DFT results

Te(10-10) (P3<sub>1</sub>21) covered by Sc<sub>2</sub>C(0001) (P-3m1) | r²SCAN+rVV10 (remark: this method failed a lab check: work of separation) | W<sub>sep</sub>: 2.86 J m⁻²
AlSb(111)B (F-43m) covered by Cu<sub>3</sub>Al(100) (Pmmn) | r²SCAN+rVV10 (remark: this method failed a lab check: work of separation) | W<sub>sep</sub>: 1.51 J m⁻²
ZnGeP<sub>2</sub>(101) (I-42d) covered by ZnGeAs<sub>2</sub>(101) (I-42d), lattice match 2 | r²SCAN+rVV10 | W<sub>sep</sub>: 1.98 J m⁻² | min. cross-interface atomic distance: 2.33 Å
HfO<sub>2</sub>(110) (Pca2<sub>1</sub>) covered by P<sub>2</sub>O<sub>5</sub>(100) (Pnma) | r²SCAN+rVV10 | W<sub>sep</sub>: 0.519 J m⁻² | smallest cross-interface atomic separation: 2.27 Å | interface dipole potential: -0.947 eV
TiO<sub>2</sub>(110) (P4<sub>2</sub>/mnm) covered by RbN<sub>3</sub>(100) (I4/mcm), lattice match 3 | r²SCAN+rVV10 | W<sub>sep</sub>: 0.752 J m⁻² | smallest cross-interface atomic separation: 2.14 Å | interface dipole potential: -2.06 eV
LaSeF(10-10) (P6<sub>3</sub>/mmc) covered by Pt<sub>3</sub>Si(10-1) (C2/m) | r²SCAN+rVV10 (remark: this method failed a lab check: work of separation) | W<sub>sep</sub>: 0.45 J m⁻²
RuAl(110)–Al<sub>2</sub>O<sub>3</sub>(11−20) (corundum structure) interface | r²SCAN+rVV10 (remark: this method failed a lab check: a work of adhesion's change between two substrates) | W<sub>sep</sub>: 1.46 J m⁻² | W<sub>ad</sub> (capped at 2γ_metal): 1.46 J m⁻² | equilibrium wetting angle θ<sub>eq</sub>: 117 deg
TiGa<sub>3</sub>(001) (I4/mmm) covered by YP(100) (Fm-3m), lattice match 2 | r²SCAN+rVV10 | W<sub>sep</sub>: 1.58 J m⁻² | smallest cross-interface atomic separation: 2.38 Å | Φ(film) − Φ(substrate): -0.295 eV
TeO<sub>3</sub>(0001) (R-3c) covered by MgCl<sub>2</sub>(0001) (P-3m1) | r²SCAN+rVV10 | W<sub>sep</sub>: 0.192 J m⁻² | smallest cross-interface atomic separation: 2.93 Å | interface dipole potential: -0.250 eV
InSe(0001) (R3m) covered by Ti(0001) (P6<sub>3</sub>/mmc) | r²SCAN+rVV10 (remark: this method failed a lab check: work of separation) | W<sub>sep</sub>: 2.30 J m⁻²
Ba<sub>3</sub>V<sub>2</sub>O<sub>8</sub>(0001) (R-3m) covered by SrMg<sub>2</sub>As<sub>2</sub>(0001) (P-3m1) | r²SCAN+rVV10 | W<sub>sep</sub>: 0.55 J m⁻² | smallest cross-interface atomic separation: 2.11 Å | interface dipole potential: 2.53 eV
Cd(0001) on GaN(11−20) (wurtzite structure) | r²SCAN+rVV10 (remark: this method failed its lab check) | W<sub>sep</sub>: 1.11 J m⁻² | equilibrium wetting angle θ<sub>eq</sub>: 0 deg